Simulation summary

Ta4N3 (Fmmm); HSEsol; conventional cell volume (28 atoms) 320.7 Å³
Ca7Gd2O10 (R-3m); r2SCAN meta-GGA; unit cell volume (hexagonal axes) 805.4 Å³; number of formula units Z 3; volume per atom 14.13 Å³
MnSr2SbO6 (I4/mmm); r2SCAN meta-GGA; unit cell volume 249.2 Å³; number of atoms in the cell 20; volume per atom 12.46 Å³
LuB2C2 (P4/mbm); r2SCAN meta-GGA; volume of the unit cell (10 atoms) 96.88 Å³
SnSiTe (P4/nmm); rVV10; cell volume (6 atoms) 159.7 Å³
TaK3Se6 (P1); r2SCAN meta-GGA; unit cell volume 651.8 Å³; number of formula units Z 2
B27-titanium monoboride; GGA-PBE; conventional cell volume (Z = 4) 85.22 Å³
Sc2LaS3 (P-3m1); r2SCAN meta-GGA; unit cell volume 120.5 Å³; number of formula units Z 1
ZnMgSSe (Pm); PET-MAD-S 1.6+D3(BJ) (machine-learned potential); unit-cell volume (8 atoms) 178.6 Å³
AgOs2B3 (P-3m1); r²SCAN+rVV10; cell volume 388.1 Å³; number of atoms in the cell 36
CrNa3H6 (C2/m); GGA-PBEsol; unit cell volume 221.5 Å³; number of atoms in the cell 20; volume per atom 11.08 Å³
InLaY2O (P4/mmm); r²SCAN+D3(BJ)-ATM; unit cell volume 115.8 Å³; number of formula units Z 1